[DFT (PBEsol)] orthorhombic Co3Cu3Sn2 in Pmmm: conventional cell volume = 103.0 Å³, number of formula units Z = 1, volume per atom = 12.88 Å³
[DFT (PBEsol)] BNO4 in I-4: conventional cell volume (12 atoms) = 96.72 Å³
[DFT-LDA] rhombohedral SrTl2O2 in R-3m: conventional cell volume (hexagonal axes, Z = 3) = 288.1 Å³, volume per atom = 19.20 Å³
[r²SCAN+rVV10] monoclinic Sb4O5I2 in P21/c: conventional cell volume = 493.5 Å³, number of atoms in the cell = 22
[DFT (PBEsol)] orthorhombic YSn in Cmcm: conventional cell volume (8 atoms) = 212.6 Å³, volume per atom = 26.58 Å³
[r²SCAN+rVV10] monoclinic C22H26CdN4O6 in C2: conventional cell volume (Z = 2) = 1071 Å³
[DFT (PBE)] NaBiS2 in R-3m: conventional cell volume (hexagonal axes) = 293.0 Å³, number of atoms in the cell = 12, volume per atom = 24.41 Å³
[SevenNet-l3i5 (machine-learned potential)] orthorhombic ordered In0.2Ga0.8Sb in Imm2: conventional cell volume (20 atoms) = 618.7 Å³
[r²SCAN+rVV10] monoclinic In3CrNi2O6 in C2/m: conventional cell volume (24 atoms) = 292.2 Å³, volume per atom = 12.18 Å³
[revPBE] calcite-type VBO3: conventional cell volume (hexagonal axes) = 279.0 Å³, number of atoms in the cell = 30
[r²SCAN+rVV10] tetragonal SnBrF in P4/nmm: conventional cell volume (Z = 2) = 127.7 Å³
[PET-OMAD-S (machine-learned potential)] hexagonal BaAuAs in P63/mmc: conventional cell volume = 160.1 Å³, number of formula units Z = 2
[PET-OMAD-S (machine-learned potential)] tetragonal ordered PbS0.5Se0.5 in P4/mmm: conventional cell volume = 108.4 Å³, number of atoms in the cell = 4, volume per atom = 27.11 Å³
[r2SCAN meta-GGA] orthorhombic Fe5Sb3As in Imm2: conventional cell volume (Z = 2) = 301.0 Å³, volume per atom = 16.72 Å³
[DFT-LDA] B2 YZn in Pm-3m: conventional cell volume = 41.71 Å³, number of atoms in the cell = 2
[r2SCAN meta-GGA] tetragonal Fe2Ni in I4/mmm: conventional cell volume (Z = 2) = 68.50 Å³